Computed values

r²SCAN predicts that Sc2Ba2O5 (Ima2) has a stabilization energy due to electron self-trapping of 0.45 eV, an electron polaron level below the CBM of 1.45 eV and an E_CBM − E_level for an electron self-trapped on barium of 0.00 eV. r²SCAN gives MgAl2Si10O24 (Cm) a stabilization energy due to electron self-trapping of 0.71 eV, an electron polaron level below the CBM of 2.20 eV and an E_CBM − E_level for an electron self-trapped on magnesium of 2.20 eV. r²SCAN+rVV10 predicts that scheelite YLiF4 has a stabilization energy due to electron self-trapping of 1.34 eV, an electron polaron level below the CBM of 2.90 eV and an electron polaron hopping barrier of 0.17 eV.